Simulation summary

Task: estimate the SevenNet-l3i5 (machine-learned potential) result for AlLa5O9 [No. 156].
Answer: unit cell volume 232.1 Å³ and number of atoms in the cell 15

Q: What does PET-OMat-S (machine-learned potential) give for GaIn2Sb3 [No. 44]?
A: The unit cell volume (Z = 2) is 411.2 Å³ and the volume per atom is 34.27 Å³.

Task: estimate the optB88-vdW result for B2 CoAl.
Answer: unit cell volume (2 atoms) 23.00 Å³ and volume per atom 11.50 Å³

Task: estimate the r2SCAN meta-GGA result for ZnZr4O2 [No. 63].
Answer: cell volume V 432.6 Å³ and number of atoms in the cell 28

Q: What does DFT-LDA give for Mg2CdZnSe4 [R3m]?
A: The conventional cell volume (hexagonal axes, 24 atoms) is 598.7 Å³.

Task: estimate the vdW-DF-cx result for Y3N [No. 167].
Answer: volume of the conventional unit cell (hexagonal axes, Z = 6) 545.3 Å³

Task: estimate the rev-vdW-DF2 result for K2Zr3Te4 [R3m].
Answer: unit cell volume (hexagonal axes) 808.4 Å³ and number of atoms in the cell 27

Q: What does MACE-MPA-0 (machine-learned potential) give for Cu5CoY6 [No. 71]?
A: The cell volume (Z = 2) is 500.9 Å³.

Q: What does r2SCAN meta-GGA give for V2BaSiO8 [No. 12]?
A: The unit-cell volume is 338.6 Å³, the number of formula units Z is 2 and the volume per atom is 14.11 Å³.

Task: estimate the DFT-LDA result for GaKGeBrCl5 [No. 1] (remark: doubtful: it relaxed to a cell whose proportions differ from the given one's by over 8%).
Answer: unit cell volume 228.3 Å³ and number of formula units Z 1

Task: estimate the HSE06+D3 result for face-centered cubic Rn.
Answer: cell volume V (4 atoms) 308.8 Å³ and volume per atom 77.19 Å³

Q: What does r2SCAN meta-GGA give for CuAu3 [No. 139]?
A: The cell volume (16 atoms) is 258.3 Å³.

Q: What does r²SCAN+rVV10 give for PdGe4O4 [No. 216]?
A: The cell volume is 853.9 Å³, the number of atoms in the cell is 36 and the volume per atom is 23.72 Å³.

Task: estimate the PET-OMAD-S (machine-learned potential) result for Mo2TiNb [No. 65].
Answer: cell volume V 126.7 Å³ and number of atoms in the cell 8

Q: What does r2SCAN meta-GGA give for Zn4RhSc [No. 216]?
A: The conventional cell volume (24 atoms) is 344.1 Å³.

Task: estimate the DFT (PBE) result for TbNdNi2C8 [I4/mmm].
Answer: volume of the conventional unit cell (48 atoms) 453.6 Å³